When K2TiCl2I4 (C2/m) is calculated with DFT (r2SCAN), the direction-averaged hole mass m_h (harmonic mean) is 0.908 m0.
We ran DFT (PBEsol) on lithium triniobate (Cm, No. 8) (at a pressure of 4 GPa) and found that its minimum optical phonon frequency ω_min at the Γ point (imaginary modes negative) is 71.37 cm⁻¹, its relative permittivity ε_r (electronic contribution, averaged over directions) is 4.959 and its n_avg (long-wavelength limit, mean over directions) is 2.227.
We ran r2SCAN+rVV10 on Tl2PbGe2S6 (C2/c) and found that its computed energy gap is 2.0 eV.
We ran PBEsol+DMFT on NiLaGe (P6₃/mmc, No. 194) and found that its maximum long-time d-shell magnetic moment in the paramagnetic phase is 0.099 μ_B, its maximum short-time (τ = 0) d-shell moment is 1.013 μ_B and its quasiparticle mass renormalisation is 1.223.